| crystal | space group | functional | result |
|---|---|---|---|
| rubidium manganese bromide (Rb3Mn2Br7) | I4/mmm | r2SCAN+U+rVV10 | ΔE to next VB (same spin) 0.00 eV |
| sodium strontium plutonium telluride (NaSr2PuTe4) | P2/m | r2SCAN+rVV10 | ΔE to next VB (same spin) 0.10 eV |
| sodium iron selenide (Na2FeSe2) | Ibam | r2SCAN meta-GGA | ΔE to next VB (same spin) 0.00 eV |
| Ba3ReO5Cl2 | Cmcm | r2SCAN meta-GGA | ΔE to next VB (same spin) 0.00 eV |
| olivine-type NaGdGeO4 | - | r2SCAN meta-GGA | ΔE to next VB (same spin) 0.00 eV |
| BaCrSeO6 | C2 | r2SCAN meta-GGA | ΔE to next VB (same spin) 0.28 eV |
| CeCrN2H | P4/mmm | r2SCAN meta-GGA | ΔE to next VB (same spin) 0.51 eV |
| CsCeSn2Br8 | P-1 | r2SCAN+U | ΔE to next VB (same spin) 0.46 eV; magnitude of the VBM offset between spin channels 0.44 eV |
| LiRuCl2F4 | P-421m | r2SCAN+rVV10 | ΔE to next VB (same spin) 0.01 eV |
| magnesium manganese sulfide (MgMn2S4) | I41/amd | r2SCAN meta-GGA | ΔE to next VB (same spin) 0.32 eV |
| TlCd3(CO3)4 | R32 | r2SCAN meta-GGA | ΔE to next VB (same spin) 0.74 eV |
| CsLiCoBr4 | P21/m | r2SCAN+U+rVV10 | ΔE to next VB (same spin) 0.30 eV |